First-principles data

| Formula | Space group | Case | Functional | Remark | Result |
|---|---|---|---|---|---|
| MoTi₃As₄ | #164 | - | DFT-r2SCAN | - | mean atomic volume 17.3 A^3/atom |
| Ru₆TaTi₅ | #65 | - | AM05 | - | computed energy gap 0.00 eV |
| ScTa4C4 | I4/m | - | DFT-r2SCAN | metallic, and in good metals electrons carry most of the heat | Wiedemann–Franz estimate of the electron thermal conductivity in PBEsol at 300 K 59 W m-1 K-1; B/G 1.44; longitudinal wave speed cL 6.28 km s⁻¹; vt 3.77 km s⁻¹; mean sound speed 4.17 km s⁻¹; Debye temperature θD 535 K; minimal lattice thermal conductivity (k_min) 1.4 W m-1 K-1 |
| CuBa₃Sb₂O₉ | #12 | - | DFT-r2SCAN | elastically unstable | elastic constant C46 64.3 GPa |
| Sc3RhIn3Sn2 | P-62m | - | DFT-r2SCAN | - | unscreened Drude plasma energy 2.88 eV; minimum principal-axis bare plasma energy ħω_p,min 2.82 eV; lowest plasmon energy 13.53 eV; solar absorptance of an opaque sample 49 %; T_lum (film thickness 10 nm) 20 %; spectral width of the indefinite-permittivity range 0.00 eV |
| Sc₃GeS₂ | - | thin (001)-oriented layer, approximately 11 Å thick, {110} in cubic notation, with gallium replacing the outermost scandium | DFT-PBEsol | - | average nearest-neighbor distance 2.523 Å; thickness between the outermost atoms 9.445 Å; distance from a substituent to the closest unsubstituted atom of the slab 2.452 Å |
| Ag₃I₂Cl | #156 | - | r²SCAN+rVV10 | - | n-type DOS effective mass 0.25 m_e; NC (300 K) 3.1e+18 per cm³; gap to the next-higher conduction band 1.75 eV; effective mass of holes 1.1 m_e; hole density-of-states effective mass 2.3 m_e; effective density of states in the valence band at 300 K 9e+19 per cm³ |
| CaYCuSi3 | Fmmm | - | DFT-r2SCAN | - | volume-normalised absorption cross-section of a small spherical particle in water over 400–700 nm 14 μm²/μm³; volume-normalised absorption cross-section of a small spherical particle in water over 700–1350 nm 5.9 μm²/μm³ |
| Cd₄AsI₅ | #156 | - | DFT-HSE06 | - | computed smallest direct band-gap energy Eg,dir 0.30 eV; computed electronic band gap Eg with SOC included 0.20 eV |
| FeAsO4·H2O | C2/c | - | r²SCAN+U | - | ρ 3.74 g/cc; energy above the convex hull of competing phases 1 meV atom⁻¹ |
| B20 NiSi | #198 | +1.2% [111] uniaxial strain | DFT-r2SCAN | - | lowest zone-center optical phonon frequency (negative if imaginary) 118.7 cm^-1 |
| V3WIr6 | P21/m | - | DFT-r2SCAN | - | V–Ir nearest-neighbor distance 2.63 Å; shortest Ir–Ir bond length 2.66 Å; V–W nearest-neighbor distance 2.69 Å |
| Al₂CoTa₆ | #189 | - | DFT-r2SCAN | - | DOS(EF) 0.48 per eV per atom |
| Al₃Pm | #194 | (0001) facet | DFT-r2SCAN | - | workfunction 3.70 eV |
| Sn₂Zn₂As₃N | #5 | Al_Zn | DFT-HSE06 | further charges may be stable | (+/0) level relative to the valence band maximum 0.28 eV; (+/0) level's depth below the conduction band minimum 0.00 eV |
| TaK₂FrTe₄ | #121 | - | r²SCAN+rVV10 | - | effective mass of electrons 0.86 m_e |
| TaHfSc₂N₄ | #10 | - | DFT-r2SCAN | - | elastic constant C44 193 GPa; elastic constant C55 195 GPa; elastic constant C66 179 GPa; elastic constant C15 -29.2 GPa; elastic constant C25 30.9 GPa; elastic constant C35 -1.1 GPa |
| Al₀.₅Y₀.₅B₂ | #191 | random solid solution | DFT-r2SCAN | The cell didn't keep the structure that is given, since its atoms moved up to 0.9 Å from their sites, so its values are those of a distorted form | ΔEf -0.28 eV per atom |
| ZnCd₂MgO₄ | #74 | - | DFT-r2SCAN | without LO-TO splitting | highest-frequency Γ mode without LO–TO splitting 508 cm^-1 |
| CrBiO₄F | #12 | - | DFT-r2SCAN | - | average partial charge on bismuth by Bader partitioning 2.23 e; average partial charge on chromium by Bader partitioning 2.21 e; average partial charge on oxygen by Bader partitioning -0.93 e; average partial charge on fluorine by Bader partitioning -0.74 e |
| Ag3SF6 | Cmc21 | - | r²SCAN+rVV10 | without LO-TO splitting | highest-frequency Γ mode without LO–TO splitting 818 cm^-1 |
| SnAg₂Sr₃ | #65 | - | DFT-r2SCAN | - | EFG tensor eigenvalue Vzz for Ag -2.44 ×10²¹ V/m²; ηQ(Ag) 0.07; EFG tensor eigenvalue Vzz for Sn 12.1 ×10²¹ V/m²; ηQ(Sn) 0.05 |
| Ti3CAsN | P-3m1 | - | DFT-r2SCAN | - | DOS(EF) 0.24 per eV per atom |
| AlSCl | #160 | - | PET-OMat-S+D3(BJ) (machine-learned potential) | - | lattice thermal conductivity (κxx + κyy + κzz)/3 at 300 K 7.258 W m-1 K-1; in-plane (⊥ c) lattice thermal conductivity at 300 K 10.34 W m-1 K-1; c-axis κ_lat at 300 K 1.102 W m-1 K-1; isotopically pure lattice thermal conductivity κ_pure at 300 K, averaged over x, y and z 7.431 W m-1 K-1 |